First-principles data

We ran r2SCAN+rVV10 on Fr2NaLaCl6 (Fm-3m) and found that its formation energy from the elements is -2.51 eV/atom.
We ran r2SCAN+rVV10 on Sn2RuSe6 (C2/m) and found that its formation energy from the elements is -0.23 eV/atom.
When cubic SiP2 is calculated with SevenNet-0 (machine-learned potential), the formation energy from the elements is -0.13 eV/atom.
When Y2HfSi (I4/mmm) is calculated with r²SCAN, the formation energy from the elements is -0.25 eV/atom.
When Cd3Zn4S3Te4 (R3m) is calculated with PET-OMat-S (machine-learned potential), the formation energy from the elements is -0.50 eV/atom.
We ran r2SCAN+U on Li2CePuF8 (I-4) and found that its formation energy from the elements is -3.92 eV/atom.
When Ir4Sn7Ge (P-43m) is calculated with r²SCAN, the formation energy from the elements is -0.27 eV/atom.
When Bi4SiTe7 (P-3m1) is calculated with rev-vdW-DF2, the formation energy from the elements is -0.15 eV/atom.
When ZrPt3Ge2Si2 (Pm) is calculated with HSE (remark: doubtful: it includes the strain energy of another functional's geometry), the formation energy from the elements is -0.64 eV/atom.
We ran r2SCAN+rVV10 on Cs3Ag2HgCl9 (P-3m1) and found that its formation energy from the elements is -1.44 eV/atom.
When PbVO3Cl (Pnma) is calculated with optB88-vdW, the formation energy from the elements is -2.12 eV/atom.
When Rh4NiIrAl6 (I4/mmm) is calculated with PET-OMat-S (machine-learned potential), the formation energy from the elements is -0.98 eV/atom.
When InGaF6 (R-3) is calculated with r²SCAN, the formation energy from the elements is -2.86 eV/atom.
When BaC (I4_1/amd) is calculated with r²SCAN, the formation energy from the elements is -0.06 eV/atom.
When Nd3FeGaSe7 (P6_3) is calculated with r²SCAN, the formation energy from the elements is -1.59 eV/atom.
We ran r2SCAN+SOC on Nb3RuCN2 (Imm2) and found that its formation energy from the elements is -0.67 eV/atom.